Ho$_{2}$Au (Pnma)
functional: r²SCAN
shear modulus G: 25.6 GPa
Young's modulus of elasticity: 68.5 GPa
Poisson's ratio ν: 0.34
density: 11.5 g/cm³
inverse volume compressibility: 69.5 GPa
universal anisotropy factor A$_{U}$: 0.87

EuHg$_{3}$ (P6$_{3}$/mmc)
functional: r²SCAN
shear modulus G: 13.0 GPa
Young's modulus of elasticity: 35.4 GPa
Poisson's ratio ν: 0.36
density: 12.1 g/cm³
inverse volume compressibility: 41.7 GPa
universal anisotropy factor A$_{U}$: 0.16

Cs$_{2}$Ni$_{2}$W$_{3}$O$_{12}$ (P2$_{1}$3)
functional: r2SCAN+U
shear modulus G: 32 GPa
Young's modulus of elasticity: 79 GPa

Ti$_{6}$RhGa (P4/mmm)
functional: r²SCAN
shear modulus G: 61 GPa
Young's modulus of elasticity: 158 GPa

Ti2RuAl3 (P63/mmc)
functional: r²SCAN
shear modulus G: 98.4 GPa
Young's modulus of elasticity: 242 GPa
Poisson's ratio ν: 0.23
density: 4.98 g/cm³
inverse volume compressibility: 150 GPa
universal anisotropy factor A$_{U}$: 0.09

Ti$_{2}$C (dititanium carbide) (Fd$\bar{3}$m)
functional: r²SCAN
shear modulus G: 79.9 GPa
Young's modulus of elasticity: 203 GPa
Poisson's ratio ν: 0.27
density: 4.47 g/cm³
inverse volume compressibility: 148 GPa
universal anisotropy factor A$_{U}$: 1.7

LaIr$_{4}$B$_{4}$ (P4$_{2}$/n)
functional: r²SCAN
shear modulus G: 92.0 GPa
Young's modulus of elasticity: 245 GPa
Poisson's ratio ν: 0.33
density: 13.4 g/cm³
inverse volume compressibility: 241 GPa
universal anisotropy factor A$_{U}$: 0.13

Sc$_{4}$B$_{3}$C$_{4}$ (Cmmm)
functional: r²SCAN
shear modulus G: 51.7 GPa
Young's modulus of elasticity: 139 GPa
Poisson's ratio ν: 0.35
density: 3.48 g/cm³
inverse volume compressibility: 152 GPa
universal anisotropy factor A$_{U}$: 13

Ho2Cu2In (P4/mbm)
functional: r²SCAN
shear modulus G: 35.4 GPa
Young's modulus of elasticity: 92.6 GPa
Poisson's ratio ν: 0.31
density: 9.27 g/cm³
inverse volume compressibility: 80.8 GPa
universal anisotropy factor A$_{U}$: 0.32

SrNi$_{2}$Ge (R$\bar{3}$m)
functional: r²SCAN
shear modulus G: 36.1 GPa
Young's modulus of elasticity: 94.2 GPa
Poisson's ratio ν: 0.31
density: 6.06 g/cm³
inverse volume compressibility: 76.6 GPa
universal anisotropy factor A$_{U}$: 2.8

Ca3Pt2 (R-3)
functional: r²SCAN
shear modulus G: 24 GPa
Young's modulus of elasticity: 62 GPa

Fe$_{2}$SnP (Pmmn)
functional: r²SCAN
shear modulus G: 68.0 GPa
Young's modulus of elasticity: 164 GPa
Poisson's ratio ν: 0.20
density: 7.27 g/cm³
inverse volume compressibility: 89.6 GPa
universal anisotropy factor A$_{U}$: 0.78

SmCu4Al8 (I4/mmm)
functional: r²SCAN
shear modulus G: 73.2 GPa
Young's modulus of elasticity: 181 GPa
Poisson's ratio ν: 0.23
density: 5.24 g/cm³
inverse volume compressibility: 113 GPa
universal anisotropy factor A$_{U}$: 0.02

Ca2Cu2Si3 (Cmcm)
functional: r²SCAN
shear modulus G: 58 GPa
Young's modulus of elasticity: 141 GPa

TiTa$_{3}$Mo$_{2}$ (P4/mmm)
functional: r²SCAN
shear modulus G: 62.8 GPa
Young's modulus of elasticity: 170 GPa
Poisson's ratio ν: 0.36
density: 12.8 g/cm³
inverse volume compressibility: 199 GPa
universal anisotropy factor A$_{U}$: 0.58

Li$_{3}$NdBi$_{2}$ (P$\bar{3}$m1)
functional: r²SCAN
shear modulus G: 30.7 GPa
Young's modulus of elasticity: 73.5 GPa
Poisson's ratio ν: 0.20
density: 6.80 g/cm³
inverse volume compressibility: 40.3 GPa
universal anisotropy factor A$_{U}$: 1.1